Calculated properties

Pb2BiNbO6 [P4/mmm] by hybrid DFT (HSE06) => density of states within about 0.2 eV of the Fermi level 0.133 states/eV per atom
Cs2Mn4Se3S [Amm2] by optB86b-vdW (remark: not the ground state) => density of states within about 0.2 eV of the Fermi level 0.623 states/eV per atom, spin polarisation near the Fermi level 12.40 %, largest spin moment on one atom 1.379 μB
hexagonal CuAuBa2As2 [No. 187], at 6 GPa by DFT (r2SCAN) => density of states within about 0.2 eV of the Fermi level 0.071 states/eV per atom
orthorhombic Al2Cu3Ni [No. 65] by hybrid DFT (HSE06) => density of states within about 0.2 eV of the Fermi level 0.259 states/eV per atom
tetragonal GaZr3Hf2 [No. 123] by DFT (PBEsol) => density of states within about 0.2 eV of the Fermi level 1.151 states/eV per atom, shear modulus (Hill average) 41.24 GPa, Young's modulus (Hill average) 109.6 GPa, elastic constant C11 167.4 GPa, elastic constant C12 51.28 GPa, elastic constant C13 96.76 GPa
Mn2AlGe [I4mm] by optPBE-vdW (remark: doubtful: the average over energy may be far from the value at the Fermi level itself, and can even change the other way) => density of states within about 0.2 eV of the Fermi level 0.693 states/eV per atom
rhombohedral GaPdSrBa [No. 160], (11-20)-oriented surface, 8.9 Å film by rev-vdW-DF2 => density of states within about 0.2 eV of the Fermi level 0.888 states/eV per atom
rhombohedral LaFeO3 [R-3c], +2.4% biaxial strain in the (0001) plane by DFT (r2SCAN) (remark: doubtful: the average over energy may be far from the value at the Fermi level itself, and can even change the other way) => density of states within about 0.2 eV of the Fermi level 0.103 states/eV per atom, spin polarisation near the Fermi level -6.40 %
orthorhombic Cu3ScO6 [No. 65], -1.5% uniaxial strain along [010], other dimensions held by DFT (r2SCAN) => density of states within about 0.2 eV of the Fermi level 0.649 states/eV per atom, energy relative to the unstrained cell 2.771 meV/atom, uniaxial stress, positive in tension -5.361 GPa
tetragonal Ru2CaP2 [No. 139] by DFT (r2SCAN) => density of states within about 0.2 eV of the Fermi level 0.255 states/eV per atom
tetragonal NbV4B4 [No. 87] by WC => density of states within about 0.2 eV of the Fermi level 0.517 states/eV per atom
trigonal Sn2Ir2Cd [No. 164], +2% biaxial strain in the (0001) plane by OFR2 => density of states within about 0.2 eV of the Fermi level 0.476 states/eV per atom, energy relative to the unstrained cell 7.956 meV/atom, mean in-plane stress, positive in tension 3.596 GPa
tetragonal AlPt8 [No. 139], -3% uniaxial strain along [001] by DFT (PBEsol) => density of states within about 0.2 eV of the Fermi level 0.917 states/eV per atom, energy relative to the unstrained cell 5.955 meV/atom, uniaxial stress, positive in tension -4.086 GPa
tetragonal ZnAgY4 [No. 123], (110)-oriented surface, 7.5 Å film by hybrid DFT (HSE06) => density of states within about 0.2 eV of the Fermi level 0.972 states/eV per atom
orthorhombic WV [No. 65], on the lattice of TaW by MS-PBEl => density of states within about 0.2 eV of the Fermi level 1.174 states/eV per atom, mean Fermi velocity 3.980 10⁵ m/s
CsLiLaRuO6 [F-43m] by DFT (PBEsol) => density of states within about 0.2 eV of the Fermi level 0.499 states/eV per atom
ScAl2Si2 [P-3m1] by hybrid DFT (HSE06) => density of states within about 0.2 eV of the Fermi level 0.291 states/eV per atom
tetragonal NiPd3 [No. 139], (100)-oriented surface, 7.6 Å film by hybrid DFT (HSE06) (remark: doubtful: the cells may be in different spin or electronic states, so their differences needn't come from the stated change) => density of states within about 0.2 eV of the Fermi level 0.393 states/eV per atom, spin polarisation near the Fermi level -49.23 %, largest spin moment on one atom 1.593 μB
rhombohedral Cr2Ti2C3N [No. 166] by vdW-DF2 => density of states within about 0.2 eV of the Fermi level 0.555 states/eV per atom
tetragonal Pd3ScAl2 [No. 123] by WC => density of states within about 0.2 eV of the Fermi level 0.477 states/eV per atom
InPd8, (110)-oriented film, about 12 Å thick ({100} on the underlying cubic axes), with Cu for the outermost Pd by hybrid DFT (HSE06) => density of states within about 0.2 eV of the Fermi level 0.351 states/eV per atom
orthorhombic MoW [No. 35], +1% biaxial strain in the (001) plane by DFT (r2SCAN) => density of states within about 0.2 eV of the Fermi level 0.506 states/eV per atom, energy relative to the unstrained cell 4.349 meV/atom, mean in-plane stress, positive in tension 4.726 GPa
tetragonal Al8Rh [No. 139] by hybrid DFT (HSE06) => density of states within about 0.2 eV of the Fermi level 0.415 states/eV per atom
orthorhombic AgPd2Sr2 [No. 71], +2.25% shear strain between [010] and [100] by TM => density of states within about 0.2 eV of the Fermi level 0.345 states/eV per atom, energy relative to the unstrained cell 1.543 meV/atom, shear stress 0.892 GPa